First-principles data

With r2SCAN, we obtain for Mg4Ni2In3 (C2/m) (remark: metallic, and in good metals electrons carry most of the heat) a K/G of 2.00, a compressional wave velocity of 4.47 km s⁻¹, a shear-wave speed cs of 2.45 km s⁻¹, an average sound speed v_avg of 2.73 km s⁻¹, a Debye temp. of 304 K and a theoretical minimum κL of 0.73 W m⁻¹ K⁻¹. Calculations on Ba2ZrO3 (Immm) with r2SCAN yield a formation energy per atom of -2.88 eV atom⁻¹. Calculations on FeNi2Au (I4/mmm) with r2SCAN yield a total magnetic moment per atom of 1.10 μB per atom. Calculations on Fr2Te (Fm-3m) with r2SCAN+rVV10 shifted to the HSE06 gap yield a refractive index in the long-wavelength limit of 1.98, a high-frequency dielectric constant of 3.92, an index of refraction at 589 nm of 2.13, a lowest photon energy with direct absorption coefficient α_dir ≥ 1 μm⁻¹ of 2.67 eV, a calculated E_onset − Eg of 0.55 eV and a lowest photon energy with direct absorption coefficient α_dir ≥ 10 μm⁻¹ of 3.28 eV. With HSE06+SOC, we obtain for holes in Ag2HgSiSe2S2 (Fmm2) a Seebeck coefficient at 600 K and a carrier concentration of 1e+18 cm⁻³ of 631 μV/K, a Seebeck coefficient at 600 K and a carrier concentration of 1e+19 cm⁻³ of 433 μV/K, a Seebeck coefficient at 600 K and a carrier concentration of 1e+20 cm⁻³ of 242 μV/K and a Seebeck coefficient at 600 K and a carrier concentration of 1e+21 cm⁻³ of 93 μV/K. Calculations on BiSbS (Cm) with r2SCAN+rVV10 yield a density ρ of 7.07 g/cm³, an energy relative to competing phases of 29 meV/atom, a cohesive energy per atom of 3.03 eV atom⁻¹ and a density of states at the Fermi level of 0.07 per eV per atom. Calculations on electrons in Mg2SnSiAs4 (I-4) with r2SCAN+SOC yield a Seebeck coefficient at 900 K and a carrier concentration of 1e+18 cm⁻³ of -641 μV/K, a Seebeck coefficient at 900 K and a carrier concentration of 1e+19 cm⁻³ of -445 μV/K, a Seebeck coefficient at 900 K and a carrier concentration of 1e+20 cm⁻³ of -264 μV/K and a Seebeck coefficient at 900 K and a carrier concentration of 1e+21 cm⁻³ of -126 μV/K. Calculations on ordered Ba1.5Ca0.5Au (C2/m) with r2SCAN yield a volume per atom of 42.9 A^3/atom.